Computed values

crystal; space group; method; remark; net moment per formula unit [μB]
Y2Fe2O5; Pbam, no. 55; DFT-r2SCAN; -; 0.00
Mg3Ni4Si4; Immm; DFT-r2SCAN; -; 0.00
Mn3Os2Si3; P63/mcm, no. 193; DFT-r2SCAN; -; 0.00
RbTaO3; R3m, no. 160; DFT-r2SCAN; -; 0.00
Ru2Co2Cu3Al7; P4mm, no. 99; AM05; -; 0.00
CoAl; Cm, no. 8; DFT-r2SCAN; another spin order may be lower; 0.82
CoPtCu2; C2/m, no. 12; DFT-HSE06; another spin order may be lower; 1.98
V2NiPt3; Pmm2; DFT-r2SCAN; -; 0.00
ScCr2As2; Cmcm, no. 63; r2SCAN+rVV10; -; 0.13
Si2CS2; I-4m2, no. 119; HSE06+D3; -; 0.00
NbVCo2Si2; P-4m2, no. 115; DFT-r2SCAN; -; 0.00
MnB2; Pnma, no. 62; DFT-r2SCAN; -; 0.97